{"formula": "rutile VO₂", "sg": "P4₂/mnm, tetragonal", "xc": "DFT-PBE", "unit-cell volume (6 atoms) [Å³]": 60.36}
{"formula": "calcium zinc germanide (Ca₂ZnGe)", "sg": "Fmmm, orthorhombic", "xc": "DFT-PBE", "unit-cell volume (32 atoms) [Å³]": 760.3}
{"formula": "Rb₂TiSe₂S", "sg": "P-1, triclinic", "xc": "r²SCAN+rVV10", "unit-cell volume (12 atoms) [Å³]": 398.5}
{"formula": "intermetallic NiRhAl₂", "sg": "P4/mmm, tetragonal", "xc": "PET-OMAD-S (machine-learned potential)", "unit-cell volume (4 atoms) [Å³]": 49.84}
{"formula": "BPSe₄", "sg": "I-4, tetragonal", "xc": "DFT (LDA)", "unit-cell volume (12 atoms) [Å³]": 257.1, "volume per atom [Å³]": 21.42}
{"formula": "iron rhodium nitride (Fe₃RhN)", "sg": "Pm-3m, cubic", "xc": "DFT-r2SCAN", "remark": "doubtful", "unit-cell volume [Å³]": 56.70, "number of formula units Z": 1}
{"formula": "full-Heusler LuPd₂Sn", "xc": "optPBE-vdW", "unit-cell volume (Z = 4) [Å³]": 306.8}
{"formula": "LaAgOS", "sg": "P4/nmm, tetragonal", "xc": "r²SCAN+rVV10", "unit-cell volume (Z = 2) [Å³]": 148.0}
{"formula": "HfSbSiSe₆", "sg": "C2/m, monoclinic", "xc": "HSE06+D3", "unit-cell volume (36 atoms) [Å³]": 906.5}
{"formula": "MgPbAsP", "sg": "I2₁2₁2₁, orthorhombic", "xc": "DFT (LDA)", "unit-cell volume (16 atoms) [Å³]": 424.2}
{"formula": "mercury indium selenide (HgIn₂Se₄)", "sg": "C2, monoclinic", "xc": "PET-OMat-S (machine-learned potential)", "unit-cell volume [Å³]": 428.5, "number of atoms in the cell": 14}
{"formula": "barium aluminum oxide (Ba₃Al₂O₆)", "sg": "I4/mmm, tetragonal", "xc": "DFT-r2SCAN", "unit-cell volume (Z = 2) [Å³]": 325.0}
{"formula": "intermetallic CaMg₂Au₃", "sg": "P4/mmm, tetragonal", "xc": "DFT-r2SCAN", "unit-cell volume [Å³]": 116.7, "number of atoms in the cell": 6}
{"formula": "tin tungsten oxide (SnWO₅)", "sg": "Pmm2, orthorhombic", "xc": "DFT-PBEsol", "unit-cell volume (14 atoms) [Å³]": 178.8, "volume per atom [Å³]": 12.77}
{"formula": "zinc-blende GaN", "xc": "PET-OMAD-S (machine-learned potential)", "unit-cell volume [Å³]": 91.06, "number of atoms in the cell": 8}
{"formula": "vanadium molybdenum phosphide (VMoP₂)", "sg": "P-3m1, trigonal", "xc": "LAK", "unit-cell volume (4 atoms) [Å³]": 56.39, "volume per atom [Å³]": 14.10}
{"formula": "calcium magnesium vanadium oxide (CaMgV₄O₁₀)", "sg": "Amm2, orthorhombic", "xc": "r²SCAN+D3(BJ)", "unit-cell volume [Å³]": 424.6, "number of atoms in the cell": 32}
{"formula": "U₂PS", "sg": "C2/c, monoclinic", "xc": "DFT-r2SCAN", "unit-cell volume [Å³]": 359.2, "number of atoms in the cell": 16}
{"formula": "Co₆SnGeSi", "sg": "P-6, hexagonal", "xc": "DFT-PBE", "unit-cell volume [Å³]": 115.5, "number of formula units Z": 1, "volume per atom [Å³]": 12.84}
{"formula": "intermetallic Fe₅Co₄Pt", "sg": "P4/mmm, tetragonal", "xc": "PET-OMat-S (machine-learned potential)", "unit-cell volume (Z = 1) [Å³]": 119.8, "volume per atom [Å³]": 11.98}
{"formula": "intermetallic YRhAuAg", "sg": "Pmmm, orthorhombic", "xc": "DFT-r2SCAN", "unit-cell volume [Å³]": 72.60, "number of formula units Z": 1}
{"formula": "yttrium scandium arsenide (YSc₂As₃)", "sg": "I4/mmm, tetragonal", "xc": "vdW-DF3-opt1", "unit-cell volume (12 atoms) [Å³]": 257.0}
{"formula": "Li₂Cd₂PSb", "sg": "R3m, rhombohedral", "xc": "DFT-PBEsol", "unit-cell volume (hexagonal axes) [Å³]": 383.0, "number of formula units Z": 3, "volume per atom [Å³]": 21.28}
{"formula": "LaClBrI", "sg": "R3m, rhombohedral", "xc": "PET-MAD-S 1.6+D3(BJ) (machine-learned potential)", "unit-cell volume (hexagonal axes) [Å³]": 399.7, "number of formula units Z": 3}
{"formula": "Au3Cu", "sg": "I4/mmm", "xc": "WC", "unit-cell volume (8 atoms) [Å³]": 128.5}
{"formula": "intermetallic HfRhGa", "sg": "Pnma, orthorhombic", "xc": "DFT-r2SCAN", "unit-cell volume (Z = 4) [Å³]": 200.2}
{"formula": "face-centered cubic Rh", "xc": "BLYP", "unit-cell volume [Å³]": 59.61, "number of atoms in the cell": 4, "volume per atom [Å³]": 14.90}
{"formula": "terbium manganese oxide (Tb₂Mn₂O₇)", "sg": "Fd-3m, cubic", "xc": "r²SCAN+U", "unit-cell volume (Z = 8) [Å³]": 983.8}
{"formula": "CoAg2SnTe4", "sg": "I-42m", "xc": "DFT-r2SCAN", "remark": "not the ground state", "unit-cell volume (Z = 2) [Å³]": 503.3}
{"formula": "sodium lithium tantalum sulfide (NaLiTa₂S₄)", "sg": "P-3m1, trigonal", "xc": "DFT-r2SCAN", "unit-cell volume [Å³]": 133.0, "number of formula units Z": 1}
{"formula": "palladium sulfide (Pd₂S₃)", "sg": "Cmcm, orthorhombic", "xc": "r²SCAN+rVV10", "unit-cell volume (Z = 4) [Å³]": 399.4}
{"formula": "magnesium hafnium nitride (Mg₂Hf₅N₈)", "sg": "C2/m, monoclinic", "xc": "DFT-r2SCAN", "unit-cell volume (Z = 2) [Å³]": 362.1}